Simulation summary

With DFT-PBE, we obtain for Th₂S₃ (dithorium trisulfide) (No. 62) a magnetic moment per formula unit of 0.00 μB. Calculations on Li₂PuBr₆ (No. 163) with r²SCAN+rVV10 yield a magnetic moment per formula unit of 4.00 μB. With DFT-r2SCAN, we obtain for Li₂LaInSe₄ (No. 121) a magnetic moment per formula unit of 0.00 μB. Calculations on Co₃Ru (No. 187) with DFT-r2SCAN yield a magnetic moment per formula unit of 0.00 μB. Calculations on MoVS₄ (No. 187) with rev-vdW-DF2 yield a magnetic moment per formula unit of 0.73 μB. Calculations on MgMnF₆ (No. 148) with DFT-r2SCAN (remark: the magnetic order is undecided) yield a magnetic moment per formula unit of 3.00 μB. With DFT-r2SCAN, we obtain for W9Al2Si (Immm) a magnetic moment per formula unit of 0.00 μB. Calculations on WFeNi₁₄ (No. 123) with DFT-r2SCAN yield a magnetic moment per formula unit of 10.68 μB. With DFT-r2SCAN, we obtain for Rh2B (Pbcn) a magnetic moment per formula unit of 0.00 μB. Calculations on Tc₂PdAl₂ (No. 139) with DFT-PBE yield a magnetic moment per formula unit of 0.00 μB. With DFT-PBE, we obtain for CsAlI4 (I41/a) a magnetic moment per formula unit of 0.00 μB. Calculations on NHCl₄ (No. 2) with r²SCAN+D3 yield a magnetic moment per formula unit of 0.00 μB. Calculations on Mn₂CoPb (No. 216) with r²SCAN-L (remark: another spin order may be lower) yield a magnetic moment per formula unit of 8.80 μB. With DFT-PBE, we obtain for VSnTiSe₆ (No. 156) (remark: another spin order may be lower) a magnetic moment per formula unit of 1.12 μB. With DFT-r2SCAN, we obtain for Na2Au3Al (R-3m) a magnetic moment per formula unit of 0.00 μB. With r²SCAN+U, we obtain for Li12BiFe4O3(HPO4)3(PO4)4(OH) (P1) (remark: the magnetic order is undecided) a magnetic moment per formula unit of 0.00 μB. Calculations on In2AsP (Pna21) with DFT-r2SCAN yield a magnetic moment per formula unit of 0.00 μB. With LDA+SOC, we obtain for NiFe₂Se₄ (No. 12) (remark: other calculations of this phase find no net moment) a magnetic moment per formula unit of 3.53 μB. With DFT-r2SCAN, we obtain for HfGa (No. 63) a magnetic moment per formula unit of 0.00 μB. With DFT-r2SCAN, we obtain for ZrRu₃C (No. 221) a magnetic moment per formula unit of 0.00 μB. With DFT-r2SCAN, we obtain for MnFeNi₂B₄ (No. 44) a magnetic moment per formula unit of 0.00 μB. Calculations on Li₄Mn(PO₄)P (No. 113) with DFT-HSE06 yield a magnetic moment per formula unit of 0.00 μB. Calculations on BaCeAuTe₃ (No. 63) with DFT-r2SCAN (remark: another spin order may be lower) yield a magnetic moment per formula unit of 1.00 μB. With DFT-PBE, we obtain for CaMg₂N₂ (calcium magnesium nitride) (No. 164) a magnetic moment per formula unit of 0.00 μB.